crystal & space group & theory & result & measured \\
\hline
Rb$_{4}$CaNp$_{3}$O$_{12}$ & Im-3m, #229 & r²SCAN+U & energy above the convex hull 0.0 meV/atom; theoretical density 6.66 g/cm^3 & - \\
ordered K$_{0.4}$Na$_{0.6}$At & C2/m, #12 & r²SCAN+rVV10 & energy above the convex hull 32 meV/atom; theoretical density 4.86 g/cm^3; ΔE$_{f}$ with SOC -1.208 eV per atom & - \\
C$_{15}$H$_{18}$N$_{2}$O$_{2}$ & P1, #1 & r²SCAN+rVV10 & energy above the convex hull 137 meV/atom; E$_{coh}$ 4.86 eV per atom; theoretical density 1.34 g/cm^3 & - \\
PuHO & P4/nmm, #129 & r2SCAN & energy above the convex hull 29 meV/atom; E$_{coh}$ 4.99 eV per atom; theoretical density 10.28 g/cm^3; ΔE$_{f}$ with SOC -2.181 eV per atom & - \\
Tl3Mg2ZnF9 & P-3m1 & r2SCAN & energy above the convex hull 1 meV/atom; E$_{coh}$ 4.10 eV per atom; theoretical density 7.25 g/cm^3; ΔE$_{f}$ with SOC -2.789 eV per atom & - \\
K$_{6}$MnSe$_{4}$ & P6$_{3}$mc, #186 & r²SCAN+rVV10 & energy above the convex hull 0.0 meV/atom; E$_{coh}$ 3.11 eV per atom; theoretical density 2.84 g/cm^3 & - \\
K$_{3}$Rh$_{2}$IrSe$_{6}$ & C2/m, #12 & r2SCAN & energy above the convex hull 3 meV/atom; E$_{coh}$ 3.81 eV per atom; theoretical density 5.98 g/cm^3; ΔE$_{f}$ with SOC -0.834 eV per atom & - \\
Rb$_{2}$KInCl$_{6}$ & P2$_{1}$/c, #14 & r²SCAN+rVV10 & energy above the convex hull 14 meV/atom; E$_{coh}$ 3.33 eV per atom; theoretical density 2.93 g/cm^3 & - \\
V2O3F3 & P1 & r²SCAN+U & energy above the convex hull 11 meV/atom; theoretical density 3.46 g/cm^3 & - \\
Nb$_{3}$SBr$_{3}$Cl$_{4}$ & P3m1, #156 & r²SCAN+rVV10 & energy above the convex hull 19 meV/atom; E$_{coh}$ 4.45 eV per atom; theoretical density 4.47 g/cm^3 & - \\
CsHgAsCl$_{6}$ & P312, #149 & r²SCAN+rVV10 & energy above the convex hull 99 meV/atom; E$_{coh}$ 2.53 eV per atom; theoretical density 3.45 g/cm^3; ΔE$_{f}$ with SOC -1.145 eV per atom & - \\
ZnO & Pm-3n, #223 & r2SCAN & energy above the convex hull 102 meV/atom; E$_{coh}$ 3.69 eV per atom; theoretical density 4.67 g/cm^3 & ZnO (P63mc): cohesive energy 3.78 eV per atom; ZnO (zincite, P63mc): density 5.68 g/cm³ (from specific gravity) \\